First-principles data

According to r2SCAN, O₆RhSbSn in No. 102 has an energy above hull of 2 meV/atom, a cohesive energy of 4.63 eV/atom, a density of 7.07 g/cm³ and a formation energy with spin-orbit coupling of -1.485 eV/atom.